compound  symmetry  theory  result
IrFe3Ti2  P63/mmc, no. 194  r2SCAN meta-GGA  volume of the unit cell (Z = 2) 166.7 Å³
Al5Mn  Amm2, no. 38  AM05  cell volume V (12 atoms) 169.1 Å³
ZnMgS2  P-4m2, no. 115  r2SCAN meta-GGA  conventional cell volume 84.40 Å³; number of formula units Z 1
Rh2SnAs  Pmn21  r2SCAN meta-GGA  unit-cell volume (8 atoms) 135.4 Å³
CdAg5Si  P4/mmm, no. 123  r2SCAN meta-GGA  unit cell volume (7 atoms) 126.6 Å³
Tm2Sr3Si5  P21/m, no. 11  r2SCAN meta-GGA  conventional cell volume (80 atoms) 1982 Å³; volume per atom 24.77 Å³
Sn2AgPtSr2  Pmc21, no. 26  r2SCAN meta-GGA  cell volume V 308.5 Å³; number of formula units Z 2
Fr2IBr5  R-3m, no. 166  r2SCAN+rVV10  unit cell volume (hexagonal axes, 24 atoms) 922.1 Å³; volume per atom 38.42 Å³
NiCo2W  P4/mmm, no. 123  DFT (PBEsol)  volume of the conventional unit cell 45.14 Å³; number of formula units Z 1
Mn4Ho3Ge6  I4/mmm, no. 139  DFT (PBE)  unit cell volume 469.0 Å³; number of atoms in the cell 26; volume per atom 18.04 Å³
RhRu3La2Si2P2  C2, no. 5  r2SCAN meta-GGA  conventional cell volume 347.1 Å³; number of atoms in the cell 20
Pt3Li2B  P4332, no. 212  DFT (PBE)  cell volume V (24 atoms) 318.7 Å³